First-principles data

F₃KOSn in Pnma, #62 by derived from HSE06, and from the study of self-trapping (r2SCAN, with the carrier's self-interaction removed), with any spin-orbit correction -> calculated band gap, with any spin-orbit shift, less the depth of the self-trapped hole's level 1.56 eV
PtRh₅Zr₂ in Pbam, #55 by DFT-r2SCAN -> field gradient Vzz (Zr) 0.52 ×10²¹ V/m², field gradient's asymmetry (Zr) 0.11, quadrupole coupling size (Zr) 2.23 MHz, highest NQR line (Zr) 0.666 MHz
In₀.₁₈₇₅Al₀.₈₁₂₅As₀.₃₁₂₅Sb₀.₆₈₇₅/AlSb, (001) orientation, at the in-plane lattice constant of GaSb by HSE06 + SOC -> hole barrier from the first layer into the second -0.064 eV, calculated first layer's gap 1.442 eV, calculated second layer's gap 1.456 eV
CaPdZn2 in Cmcm by DFT-r2SCAN -> unscreened plasma energy of free electrons 5.10 eV, least unscreened plasma energy over polarisations 3.84 eV, lowest plasmon 11.06 eV, plasmonic quality −ε1/ε2 at 633 nm 1.1, sunlight absorbed by an opaque piece 27 %, daylight through a 10 nm film 33 %
AuBaLaS₂Se in Cmcm, #63, holes by HSE06 + SOC -> highest power factor over relaxation time (with a coefficient of at least 100 microvolt per K, 300 K) 9.0 ×10¹⁰ W/(m K² s)
GeTe(111) (Fm-3m) covered by Y₂C(0001) (R-3m) by r2SCAN+rVV10 (remark: this method failed a lab check: work of separation) -> work of separation 2.33 J/m²
NNa₃O₉P₃Ti in P1, #1 by r2SCAN+U -> mean Bader charge (Na) 0.91 e, mean Bader charge (Ti) 2.15 e, mean Bader charge (P) 3.80 e, mean Bader charge (O) -1.56 e, mean Bader charge (N) -2.22 e
IrNi₃ in Immm, #71 by DFT-r2SCAN -> volume 11.6 Å³/atom